Computed values

Crystal & Symmetry & Functional & Result \\
\hline
quadruple perovskite Fe$_4$Cu$_3$LaO$_{12}$ & - & r²SCAN & volume of the unit cell 396.0 Å³; number of atoms in the cell 40 \\
PtK$_2$RbO$_2$ & Pnnm, No. 58 & r²SCAN & conventional cell volume (Z = 2) 278.2 Å³ \\
AlBAs$_2$ & R3m, No. 160 & LDA & unit-cell volume (hexagonal axes) 214.0 Å³; number of atoms in the cell 12 \\
MoAsSe2 & P3 & r2SCAN+rVV10 & cell volume 1102 Å³; number of formula units Z 12 \\